DFT results

Compound  Symmetry  Functional  Unit cell volume (12 atoms) [Å³]
NbW3S2Se6  P-6m2  rev-vdW-DF2  242.9